Calculated properties

[r2SCAN+rVV10] trigonal BiS (bismuth monosulfide) in P-3m1, trigonal: volume of the unit cell (Z = 6) = 331.3 Å³
[PET-OMat-S (machine-learned potential)] tetragonal HfZr2GeO8 in P-4m2, tetragonal: volume of the unit cell (12 atoms) = 135.4 Å³